Within r2SCAN+D3(BJ), Te substituting for Se in HfSn2Se6 [R-3] (1 in 24) is found to have a substitution energy of 0.6 eV.
Within r2SCAN+rVV10, the Hf_In defect (site 1 of 5) in In5AlAs2Sb4 [#6] (1/10 substitution) (remark: doubtful) is found to have a substitution energy of 1.0 eV.
Within MACE-MPA-0 (machine-learned potential), the Nb_Sc defect in ScZrRuIn [#99] (1/8 substitution) is found to have a substitution energy of 1.1 eV.
S substituting for Cl (site 1 of 3) in Ru2Cl5Br [Amm2] (1 in 20) was studied in r2SCAN+D3(BJ), where its substitution energy equals 0.8 eV.
Within BLYP, the P_Te defect in zinc-blende MgTe (1/16 substitution) (remark: doubtful: it includes the strain energy of another functional's geometry) is found to have a substitution energy of 2.0 eV.
The N_O defect (site 3 of 4) in Bi2GeO5 [#8] (1/20 substitution) was studied in r²SCAN (remark: doubtful: it includes the strain energy of another functional's geometry), where its substitution energy equals 4.9 eV.
In substituting for Sn in DyPd2Sn [Fm-3m] (1 in 8) was studied in GGA-PBEsol (remark: doubtful: the cells may be in different spin or electronic states, so their differences needn't come from the stated change), where its substitution energy equals -0.1 eV.
Within optPBE-vdW, the O_C defect (site 2 of 4) in Si3C2Sn [#156] (1/12 substitution) (remark: doubtful: it includes the strain energy of another functional's geometry) is found to have a substitution energy of -3.2 eV.